At the r2SCAN+U level, CoHfO3 (No. 186) (remark: the magnetic order is undecided) shows a net spin moment of 0.0 μB per atom.